| crystal | symmetry | system | measured | method | remark | result |
|---|---|---|---|---|---|---|
| lithium nickel borate (LiNiBO3) | P-1 | - | - | r2SCAN+U | - | electron density of states mass 12 m_e; effective density of conduction states at 300 K 1.1e+21 per cm³; distance to the next conduction band of its spin 0.03 eV; hole mass 4.6 m_e; hole density of states mass 7.9 m_e; effective density of valence states at 300 K 5.6e+20 per cm³ |
| zinc silicate (Zn2SiO4) | I-42d | at 6 gigapascals | Zn2SiO4 (R-3) at ambient pressure: refractive index = 1.72; Zn2SiO4 (rhombohedral, R-3) at ambient pressure: size of the birefringence = 0.02 | r2SCAN+D3(BJ)-ATM | - | lowest optical phonon at the zone centre (negative if imaginary) 88.64 cm⁻¹; mean electronic relative permittivity 3.212; long-wavelength refractive index (mean over directions) 1.792; birefringence (extraordinary less ordinary index) -0.020 |
| Au8AgSn2 intermetallic | C2/m | uniaxially strained by -1.5% along [100], zero transverse strain | - | DFT (r2SCAN) | - | density of states within about 0.4 eV of the Fermi level 0.272 states/eV per atom |
| SrY2S4 (strontium yttrium sulfide) | Pnma | - | density = 3.82 g/cm³ (orthorhombic, X-ray density) | DFT (r2SCAN) | - | density 3.79 g/cm³; energy above competing phases -37 meV/atom; cohesive energy 5.58 eV/atom |
| HgCdTe2 (mercury cadmium telluride) | Pmn2_1 | F dopant on a Te site, at (0, 0.42, 0.87), Wyckoff 2a | - | hybrid DFT (HSE06) | - | transition level above valence band (+1/0) 0.72 eV; transition level below conduction band (+1/0) 0.00 eV |
| HfSnSe4 (hafnium tin selenide) | C2/m | temperature: 300 K | - | r2SCAN+rVV10 | - | median speed (heat carriers along the worst direction) 1.2 km/s; median lifetime (heat carriers along the worst direction) 53 ps |
| Ca2Pt3ZnGe4 (calcium platinum zinc germanide) | P-4m2 | - | - | DFT (r2SCAN) | - | interband ε2 (0.5 eV) 60; interband ε2 (0.75 eV) 45; interband ε2 (1 eV) 24; interband ε2 (1.25 eV) 18; interband ε2 (1.5 eV) 17; interband ε2 (2 eV) 12 |
| Nd2Mn3Cu9P7 (neodymium manganese copper phosphide) | P-6 | - | - | DFT (r2SCAN) | - | field gradient Vzz (Mn) -1.37 ×10²¹ V/m²; field gradient's asymmetry (Mn) 0.50; quadrupole coupling size (Mn) 11.0 MHz; highest NQR line (Mn) 3.15 MHz |
| Ba2SnAs2 (barium tin arsenide) | P4/mbm | - | - | r2SCAN+rVV10 | - | width of hyperbolic range 0.00 eV; mean interband ε2 from 800 to 2500 nm 15 |
| Na2LaTmTe4 (sodium lanthanum thulium telluride) | P2/m | - | - | r2SCAN+rVV10 | - | hole mass (at 3° from a) 0.52 m_e; hole mass (along b) 0.64 m_e; hole mass (at 3° from the normal to the ab plane) 1.8 m_e |
| Ge3Si2C (100) | I-4m2 | 7.4 Å film with H-terminated surfaces | - | hybrid DFT (HSE06) | - | calculated band gap 1.08 eV |
| TiB2–InP (110) interface | - | - | - | r2SCAN with HSE06 band edges | this method failed a lab check: a barrier's change between two contacts on one III–V crystal; this method failed a lab check: a barrier's change between two nitrides or other such compounds on Si or Ge | electron barrier 0.40 eV; hole barrier 0.94 eV |
| CsErTe2 (cesium erbium telluride) | R-3m | - | - | a model fitted to full electron-phonon transport (PBEsol, on bands fitted to HSE06's) | - | best power factor with holes, as a mean over directions, by a model fitted to full matrix elements 6.6 μW/(cm K²) |
| SrYAgTe2S | Cmcm | p-type transport | - | HSE06 with spin–orbit coupling | - | Seebeck coefficient at 900 K (doping 1e+18 per cm³) 617 μV/K; Seebeck coefficient at 900 K (doping 1e+19 per cm³) 419 μV/K; Seebeck coefficient at 900 K (doping 1e+20 per cm³) 228 μV/K; Seebeck coefficient at 900 K (doping 1e+21 per cm³) 75 μV/K |
| SrCuSF | P4/nmm | - | - | DFT (r2SCAN) | - | lowest optical phonon at the zone centre (negative if imaginary) 69.07 cm⁻¹; mean electronic relative permittivity 4.889; long-wavelength refractive index (mean over directions) 2.211; birefringence (extraordinary less ordinary index) -0.337 |
| CdZn3Se3Te | Imm2 | - | - | Stillinger-Weber (force field) | - | transverse speed of sound in a polycrystal 2.354 km/s; elastic Debye temperature 266.3 K |
| SrPtZn6 | P4/mmm | - | - | DFT (r2SCAN) | - | states at the Fermi level per eV per atom of its element (Sr 4d) 0.86; states at the Fermi level per eV per atom of its element (Pt 5d) 0.22; states at the Fermi level per eV per atom of its element (Zn 3d) 0.008 |
| Sc3Mn2RhGe3 | Amm2 | - | - | DFT (r2SCAN) | - | electrons per atom (filled shells, Sc 3d) 1.9; band centre from the Fermi level (filled shells, Sc 3d) -2.17 eV; electrons per atom (filled shells, Mn 3d) 5.6; band centre from the Fermi level (filled shells, Mn 3d) -3.26 eV; electrons per atom (filled shells, Rh 4d) 8.4; band centre from the Fermi level (filled shells, Rh 4d) -2.73 eV |
| C12H12BBrCdN8 | P4/n | - | - | r2SCAN+rVV10 | - | energy above hull 166 meV/atom; cohesive energy 4.95 eV/atom; density 2.12 g/cm³ |
| KHgMnCl5 (potassium mercury manganese chloride) | C2/c | - | - | hybrid DFT (HSE06) | - | sizes of the largest moments within atomic spheres (Mn) 4.33 μB |
| Li10N3I | P-6m2 | - | - | DFT (r2SCAN) | - | nearest neighbours (Li–N) 1.96 Å; nearest neighbours (Li–I) 2.95 Å |
| I-42m Cu2WS4(001) on P4/nmm WO3(001) | - | - | - | r2SCAN+rVV10 with HSE06 band edges | - | valence offset (film less substrate) 1.74 eV; conduction offset (film less substrate) 2.38 eV |
| LiSrN | P42/mmc | holes | - | r2SCAN with spin–orbit coupling | The undoped crystal's own electrons and holes change the coefficient by 10 μV/K or more up to 10¹⁸ per cm³ at 600 K and up to 10¹⁹ at 900 K, and the second set's often at heavier doping and lower temperature too. Those values, of which some even have their sign reversed, hang on the gap, and on giving electrons and holes the same relaxation time. r2SCAN usually makes a gap too narrow. HSE06 gives these bands a gap of 1.14 eV | Seebeck coefficient at 600 K (doping 1e+18 per cm³) 566 μV/K; Seebeck coefficient at 600 K (doping 1e+19 per cm³) 466 μV/K; Seebeck coefficient at 600 K (doping 1e+20 per cm³) 272 μV/K; Seebeck coefficient at 600 K (doping 1e+21 per cm³) 107 μV/K |
| In2Al2GaP4As | Imm2 | - | - | hybrid DFT (HSE06) | doubtful: it includes the strain energy of another functional's geometry | energy of mixing from In2Al3P4As and In2Ga3P4As in the Imm2 structure -2.716 meV/atom |
| Ni(CH3O2N2)2·2H2O | C2/c | - | - | hybrid DFT (HSE06) | - | calculated least direct gap 5.87 eV |
| ZnTe | F-43m | Al on Zn's site next to Cl on Te's site | - | hybrid DFT (HSE06) | Al_Zn–Cl_Te can rearrange into a lower defect | net spin moment (charge +2) 0 μB |
| Ga4AlAs3Sb2 | Imm2 | - | - | r2SCAN0 | - | calculated band gap 1.76 eV |
| high-temperature barium metasilicate | - | - | - | DFT (r2SCAN) | - | nearest neighbours (Si–O) 1.60 Å; nearest neighbours (Ba–O) 2.63 Å |
| Zr6AlS2 (zirconium aluminum sulfide) | Pnnm | - | - | DFT (r2SCAN) | - | electrons per atom (filled shells, Zr 4d) 3.1; band centre from the Fermi level (filled shells, Zr 4d) -1.69 eV; electrons per atom (filled shells, Al 3p) 2.4; band centre from the Fermi level (filled shells, Al 3p) -1.95 eV; electrons per atom (filled shells, S 3p) 4.5; band centre from the Fermi level (filled shells, S 3p) -5.71 eV |
| RbBaSnNbO6 | P6_3mc | - | - | DFT (r2SCAN) | - | density 5.86 g/cm³; energy above competing phases 84 meV/atom; cohesive energy 5.48 eV/atom |
| DyPtGe2 | Immm | - | - | DFT (r2SCAN) | - | electrons per atom (filled shells, Dy 5d) 2.2; band centre from the Fermi level (filled shells, Dy 5d) -3.12 eV; electrons per atom (filled shells, Pt 5d) 8.9; band centre from the Fermi level (filled shells, Pt 5d) -4.46 eV; electrons per atom (filled shells, Ge 4s) 1.4; band centre from the Fermi level (filled shells, Ge 4s) -9.28 eV |
| ScNiPtGa intermetallic | P-3m1 | - | - | DFT (r2SCAN) | - | quadrupole coupling size (Ni) 14.9 MHz; highest NQR line (Ni) 7.44 MHz |